Calculated properties

C49 TiSi₂ (No. 63), at 300 K | r²SCAN | κ-weighted median phonon group velocity for transport along the most conductive direction: 2.9 km/s | median τ of heat-carrying phonons along the κ_max direction: 9.1 ps
BiAuO3 (Pbcm), at 300 K | r²SCAN | κ-weighted median phonon group velocity for transport along the least conductive direction: 1.2 km/s | median heat-carrier lifetime in the least thermally conductive direction: 4.4 ps
KMnBi (No. 129), at 300 K | r2SCAN+rVV10 | κ-weighted median phonon group velocity for transport along the most conductive direction: 1.2 km/s | median τ of heat-carrying phonons along the κ_max direction: 26 ps
ZrGeTeSe3 (Cmc21), at 600 K | r2SCAN+rVV10 | κ-weighted median phonon group velocity for transport along the least conductive direction: 1.3 km/s | median heat-carrier lifetime in the least thermally conductive direction: 35 ps
AgS₂ (No. 12), at 300 K | r2SCAN+rVV10 | κ-weighted median phonon group velocity for transport along the least conductive direction: 1.1 km/s | median heat-carrier lifetime in the least thermally conductive direction: 19 ps
LiMn(SO₄)(OH) (No. 14), at 300 K | r2SCAN+U | median group velocity of heat-carrying phonons: 2.8 km/s | median lifetime of the phonons responsible for heat conduction: 7.6 ps
Co₃(C₂O₄)(SeO₃)₂ (No. 12), at 300 K | r2SCAN+U | κ-weighted median phonon group velocity for transport along the most conductive direction: 2.2 km/s | median τ of heat-carrying phonons along the κ_max direction: 7.4 ps
CaNbSbO₆ (No. 163), at 300 K | r²SCAN | κ-weighted median phonon group velocity for transport along the least conductive direction: 1.9 km/s | median heat-carrier lifetime in the least thermally conductive direction: 14 ps
CsZn₄P₃ (No. 123), at 300 K | r²SCAN | κ-weighted median phonon group velocity for transport along the least conductive direction: 1.5 km/s | median heat-carrier lifetime in the least thermally conductive direction: 15 ps
DyAsSe (No. 62), at 300 K | r²SCAN | κ-weighted median phonon group velocity for transport along the least conductive direction: 1.6 km/s | median heat-carrier lifetime in the least thermally conductive direction: 12 ps
MnThTe3 (Cmcm), at 300 K | r2SCAN+rVV10 | κ-weighted median phonon group velocity for transport along the most conductive direction: 1.6 km/s | median τ of heat-carrying phonons along the κ_max direction: 5.4 ps
PrPS (No. 62), at 600 K | r²SCAN | κ-weighted median phonon group velocity for transport along the least conductive direction: 1.9 km/s | median heat-carrier lifetime in the least thermally conductive direction: 9.8 ps